First-principles data

r2SCAN+SOC gives ScTiCoRu in P4mm an orbital magnetic moment of cobalt with spins along c of 0.038 μB and a m<sub>L</sub>(Co) with spins along the a direction of 0.037 μB.

r2SCAN predicts that TiCrRh6 in P4/mmm has an EFG V<sub>zz</sub> (Ti) of -0.34 ×10²¹ V/m², an EFG asymmetry (Ti) of 0.00, an unsigned quadrupole coupling constant (QCC) of Ti of 2.05 MHz, a highest NQR transition frequency for Ti of 0.440 MHz, an EFG V<sub>zz</sub> (Cr) of 0.61 ×10²¹ V/m² and an EFG asymmetry (Cr) of 0.00.